First-principles data

Rh<sub>3</sub>ScSi<sub>7</sub> [#167], arsenic-on-silicon substitution (8-fold site), 1 in 28 by r²SCAN -> lattice parameter a 7.546 Å, lattice parameter c 19.64 Å, avg. dopant–NN distance (8 neighbors) 2.634 Å, relative change in volume per atom 0.594 %